We ran the RPA on a reaction (on r²SCAN's orbitals, with some energies from r²SCAN) on NiCoS4 (P21/c) (remark: from its rivals) and found that its RPA average voltage vs. Li down to 0.05 V is 2.03 V.